Simulation summary

[HSE06 hybrid DFT] ferroelectric orthorhombic ZrO2, Vac_O, site 4a: 0.13 0.43 0.36 (remark: further charges may be stable): photoluminescence linewidth at 300 K for recombination of a valence-band hole with the defect in charge state +1 = 0.64 eV